First-principles data

Calculations on monoclinic GaAs5 (space group Cc) with rev-vdW-DF2 yield a minimum first-shell coordination distance d_min of Ga of 2.459 angstrom and a longest Ga bond length in the first coordination shell of 2.498 angstrom.